Simulation summary

Ni3Ir3Ga2 (Pmmm), 193Ir Mössbauer spectrum | DFT-r2SCAN | average isomer shift relative to Ir metal -0.52 mm/s
Y6Ir5Au (Immm, no. 71), Mössbauer signal from 193Ir nuclei | DFT-r2SCAN | average isomer shift relative to Ir metal 1.50 mm/s
Sr4ZnIr3O12 (P-1, no. 2), Mössbauer signal from 193Ir nuclei | DFT-r2SCAN | average isomer shift relative to Ir metal -0.70 mm/s
La2TaIr4Si3 (P-4m2, no. 115), Mössbauer signal from 193Ir nuclei | DFT-r2SCAN | average isomer shift relative to Ir metal 0.78 mm/s
NiRu2Ir9 (P4/mmm, no. 123), Mössbauer signal from 193Ir nuclei | DFT-r2SCAN | average isomer shift relative to Ir metal 0.40 mm/s
NaIr4S8 (Cm, no. 8), Mössbauer signal from 193Ir nuclei | DFT-r2SCAN | average isomer shift relative to Ir metal -0.37 mm/s
Ir3Sn4 (R-3m, no. 166), Mössbauer signal from 193Ir nuclei | DFT-r2SCAN | average isomer shift relative to Ir metal -0.10 mm/s